Simulation summary

Crystal	Symmetry	System	Method	Result
FrRb2TaTe4	P-42m	P222 order with 67% unlike pairs	r2SCAN	ΔHf -0.96 eV atom⁻¹
Fe₃B₇O₁₃I	R3c	-	r2SCAN+U	electron density-of-states effective mass 14 m₀; effective density of states at the conduction band edge at 300 K 1.4e+21 cm^-3; separation between the lowest conduction band and the next one of the same spin 0.00 eV; mdh* 29 m₀; valence-band effective DOS at 300 K 3.9e+21 cm^-3; separation of the two highest valence bands in the VBM spin channel 0.00 eV
RaHfF6	R-3m	-	HSE06	theoretical VBM–CBM gap 9.18 eV
Ti₃CuC	Cmcm	-	r2SCAN	ΔHf -0.50 eV atom⁻¹
La₂CoPdO₆	P2₁/c	-	r2SCAN+U	total magnetic moment per atom 0.00 Bohr magnetons per atom
LaPd₂Ge₂	I4/mmm	-	r2SCAN	G-modulus 42.7 GPa; elastic modulus (E) 114 GPa; Poisson's coefficient ν 0.33; mass density 8.48 g/cm^3; bulk modulus (K) 113 GPa; A^U 0.30
CsCePdS₃	P2₁/m	-	r2SCAN+rVV10	interband imaginary permittivity ε″ at 3 eV 3.6; interband imaginary permittivity ε″ at 5 eV 3.0
KAsO3	Pbcn	-	r2SCAN	E_above_hull 0.0 meV per atom; atomisation energy per atom 4.12 eV atom⁻¹; mass density 3.35 g/cm^3